First-principles data

Y₂SiMoO₈ [#82], (001)-plane biaxial strain: -1.2%; DFT-r2SCAN (remark: without LO-TO splitting); top zone-centre optical mode 908 cm^-1
Mg3Sc2Fe [P4/mmm]; DFT-PBEsol (remark: without LO-TO splitting); top zone-centre optical mode 289 cm^-1
Co6In2SnSb [P-6m2]; PET-OMat-S (machine-learned potential) (remark: without LO-TO splitting); top zone-centre optical mode 274 cm^-1
Sr₂Ag₂HfSe₅ [#12]; DFT-PBEsol (remark: without LO-TO splitting); top zone-centre optical mode 207 cm^-1
NaInSnF₆ [#149], (0001)-plane biaxial strain: +0.5%; SevenNet-0 (machine-learned potential) (remark: without LO-TO splitting); top zone-centre optical mode 511 cm^-1
TiW [#65]; DFT-r2SCAN (remark: without LO-TO splitting); top zone-centre optical mode 285 cm^-1
ordered Ba₀.₅Sr₀.₅F [#166], (0001)-plane biaxial strain: +1.5%; DFT-HSE06 (remark: without LO-TO splitting); top zone-centre optical mode 276 cm^-1
MgZn3S2Te2 [R3m]; DFT-PBEsol (remark: without LO-TO splitting); top zone-centre optical mode 329 cm^-1